Computed values

Compound	Symmetry	Method	Bulk modulus [GPa]
NiTiGe	P3m1	r²SCAN	159
Ti10GeSb6	P-31m	r²SCAN	123
MnLiRbTe2	I-4m2	r2SCAN+rVV10	23
CaGd2Te4	P2/m	r²SCAN	34
WTaS3Se	Cm	vdW-DF3-opt1	56
Cu2LiMg3	P4/mmm	PET-OMat-S (machine-learned potential)	43
Ag6TlF12	R-3	r²SCAN	65
radium telluride	Fm-3m	r2SCAN+rVV10	30